Simulation summary

Compound, Space group, Method, Result
KLuSn2O6, "Amm2, No. 38", PBE, conventional cell volume (20 atoms) 275.4 Å³
BeMnAlO4, "P2_12_12_1, No. 19", r2SCAN+U, unit-cell volume (Z = 4) 247.8 Å³
LaYMg5Cd, "P4/mmm, No. 123", SevenNet-0 (machine-learned potential), volume of the conventional unit cell 198.5 Å³; number of formula units Z 1
NbTc2N2, "R-3m, No. 166", vdW-DF-cx, cell volume (hexagonal axes) 163.2 Å³; number of atoms in the cell 15; volume per atom 10.88 Å³